First-principles data

Compound & Symmetry & Method & Volume of the conventional unit cell [Å³] & Number of formula units Z \\
\hline
Ta4Co3 & P6/mmm & r²SCAN & 100.6 & 1 \\